Calculated properties

[r2SCAN+rVV10] In3 Na3 Se8 U1 (R-3m): total spin moment = 0.00 μB per formula unit
[r2SCAN+U] Ni4TiGeO8 (Immm): total spin moment = 0.00 μB per formula unit
[DFT (LDA)] Co1 Fe2 Ni1 Pt2 (P4mm) (remark: another spin order may be lower): total spin moment = 8.85 μB per formula unit
[hybrid DFT (HSE06)] Bi2 Mg1 O6 Ti1 (R3): total spin moment = 0.00 μB per formula unit